DFT results

crystal; symmetry; functional; remark; result
GeAs4Se8; F-43m, cubic; r2SCAN+rVV10; -; total magnetic moment 0.00 μB/formula unit
CuTi6Nb3O20; C2, monoclinic; HSE06 hybrid DFT; -; net magnetic moment 0.00 μB/formula unit
L12 PtFe3; -; GGA-PBE; -; total spin moment 8.51 μB/formula unit
KFeCl3; C2/m, monoclinic; GGA-PBEsol; other calculations of this phase find no net moment; total magnetic moment 4.0 μB per formula unit
SrSbF5; Pbcm, orthorhombic; r2SCAN+rVV10; -; magnetic moment 0.00 μB per formula unit
inverse spinel CoGa2O4; Imma, orthorhombic; HSE06+D3; in its own antiferromagnetic order; total spin moment 0.00 μB/formula unit
TiVMo; I4mm, tetragonal; GGA-PBE; -; net moment per formula unit 0.00 μB
InNbOF4; C2, monoclinic; r2SCAN+rVV10; -; total magnetization 0.00 μB per formula unit
ZnInAl2AsSe4; P1; r2SCAN+rVV10; -; M_tot per f.u. 0.00 μB
LaInBiAs; P21/m, monoclinic; r2SCAN+rVV10; -; total spin moment per formula unit 0.00 μB
CuHgSeI; Pna21, orthorhombic; r2SCAN+rVV10; -; total magnetic moment 0.00 μB/formula unit
CoHPO3·H2O; Pca21, orthorhombic; r2SCAN+U+rVV10; -; total magnetic moment 0.00 μB per formula unit
LiMg4Cu4Ge4; P-43m, cubic; r2SCAN+rVV10; -; total spin moment per formula unit 0.00 μB
SmRh2Ge2; I4/mmm, tetragonal; r2SCAN meta-GGA; other calculations of this phase find no net moment; total magnetic moment 5.82 μB/formula unit
filled skutterudite YFe4P12; -; r2SCAN meta-GGA; -; net moment per formula unit 0.00 μB
RhIn3; P42/mnm; r2SCAN meta-GGA; -; net magnetic moment 0.00 μB per formula unit
SiP2O7; P-1, triclinic; r2SCAN meta-GGA; -; net moment per formula unit 0.00 μB
La2CoInGa; P4/mmm, tetragonal; r2SCAN meta-GGA; -; magnetic moment 0.00 μB per formula unit
Y3In4; Immm, orthorhombic; r2SCAN meta-GGA; -; magnetic moment per formula unit 1.01 μB
Sr3Cd3Si4O14; Cm, monoclinic; r2SCAN meta-GGA; -; total magnetic moment 0.00 μB per formula unit
ilmenite-type TiSnO3; -; r2SCAN meta-GGA; -; total magnetization 0.00 μB per formula unit
Na2ZnTiSe4; I-4; r2SCAN+rVV10; -; net magnetic moment 0.00 μB per formula unit
Na2CrF4; P21/c, monoclinic; HSE06 hybrid DFT; the magnetic order is undecided; total spin moment per formula unit 4.00 μB
BeAlBC2; P2/m; r2SCAN meta-GGA; -; net moment per formula unit 0.00 μB